Computed values

PuKCsBr6 (Cc, no. 9) | r²SCAN+U | magnetization M: 0.4 Bohr magnetons per atom
Ga2Te5 (I4/m) | DFT-PBEsol | cell volume per atom: 30 Å³ per atom
Co5Fe3 (Im-3m, no. 229) | DFT-r2SCAN | unscreened Drude ħω_p: 7.50 eV | lowest plasmon frequency: 8.81 eV | −ε_1/ε_2 at 633 nm: 0.03 | α_s (opaque sample): 35 % | daylight transmittance of a 10 nm film: 25 % | avg. Im ε_inter for λ from 800 to 2500 nm: 15
TiSrLi2S4 (I-42m, no. 121) | DFT-HSE06 | computed minimum direct band gap: 2.93 eV | computed fundamental gap including spin–orbit effects: 2.93 eV
pyrite-type GeN2 (Pa-3, no. 205) | G0W0+BSE | exciton binding energy (lowest direct state): 0.283 eV | 589 nm refractive index with excitonic contributions included: 2.615
Y3Ba3NaSi6O20 (Ama2, no. 40) | DFT-r2SCAN | electric field gradient V_zz at Na: -0.69 ×10²¹ V/m² | electric field gradient asymmetry η at the sodium nucleus: 0.22 | unsigned quadrupole coupling constant (QCC) of Na: 1.72 MHz | Na NQR frequency ν_NQR (highest line): 0.869 MHz
C14H8N2O6U (P-1, no. 2) | r²SCAN+rVV10 | mean Bader basin volume V_Bader of N: 14.0 Å³ | mean Bader basin volume V_Bader of H: 6.3 Å³ | mean Bader basin volume V_Bader of U: 15.3 Å³ | mean Bader basin volume V_Bader of C: 9.7 Å³ | mean Bader basin volume V_Bader of O: 16.1 Å³
stillwellite-type BaBPO5, F substitutional on O (FO), site 6c at 0.14 0.57 0.7, in the growth that favours it most | r²SCAN with HSE06 band edges (remark: further charges may be stable) | formation energy E_f of the defect with charge +1 for a Fermi level at the top of the valence band: -2.34 eV | formation energy E_f of the defect with charge 0 for a Fermi level at the top of the valence band: 2.60 eV | formation energy E_f of the defect with charge -1 for a Fermi level at the top of the valence band: 6.23 eV